Simulation summary

Formula & Space group & Theory & Remark & Result \\
\hline
Te3SeO8 & C2 & MS-B86bl & - & unit-cell volume (Z = 2) 385.2 Å³; volume per atom 16.05 Å³ \\
In6TeO12 & R-3, #148 & PBEsol & - & cell volume V (hexagonal axes, 57 atoms) 705.9 Å³ \\
ScAlInGaO6 & R3, #146 & r²SCAN & - & unit cell volume (hexagonal axes) 316.8 Å³; number of formula units Z 3 \\
C3S8 & P-1, #2 & PET-OMat-S+D3(BJ) (machine-learned potential) & - & cell volume 435.0 Å³; number of formula units Z 2; volume per atom 19.77 Å³ \\
cubic strontium tin oxide & Pm-3m, #221 & r²SCAN & doubtful & cell volume V 67.03 Å³; number of atoms in the cell 5 \\
WNbS2Te2 & P-6m2, #187 & r2SCAN+D3(BJ) & - & volume of the conventional unit cell (Z = 1) 132.8 Å³; volume per atom 22.13 Å³ \\
NaBaY(BO3)2 & R-3, #148 & r²SCAN & - & volume of the unit cell (hexagonal axes, Z = 6) 889.0 Å³; volume per atom 13.47 Å³ \\
PbCdTe2 & P-6m2, #187 & rev-vdW-DF2 & - & conventional cell volume (Z = 2) 331.9 Å³ \\
K2AuLiTe2 & C2/m, #12 & PET-OMat-S (machine-learned potential) & - & unit cell volume (Z = 2) 463.7 Å³; volume per atom 38.64 Å³ \\
9R-CsCoF3 & - & r²SCAN & - & unit cell volume (hexagonal axes, Z = 9) 743.9 Å³; volume per atom 16.53 Å³ \\
Cr3Si-type trimolybdenum silicide & - & HSE06 & - & volume of the conventional unit cell 114.7 Å³; number of atoms in the cell 8 \\
CrMnRu2 & Amm2 & r²SCAN & - & cell volume V (8 atoms) 106.6 Å³ \\